- Ca2YSe3 (space group P-3m1, No. 164), temperature: 300: PET-OMAD, anharmonic (SCPH), on a structure that the potential relaxed and DFT didn't lowest static phonon frequency in the supercell at 300 K (SCPH, machine-learned potential) 46 cm^-1, lowest static phonon frequency among unit-cell-doubling modes at 300 K from SCPH using a machine-learning interatomic potential 46 cm^-1, anharmonicity score σ^A with quantum zero-point fluctuations at 300 K from SCPH using an MLIP 0.22, SCPH phonon free energy at 300 K using a machine learning interatomic potential -28.6 meV atom⁻¹, lowest temperature of dynamical stability from SCPH with an MLIP 0.0 K, MLIP-based SCPH anharmonicity σ at T = 300 K excluding zero-point fluctuations 0.22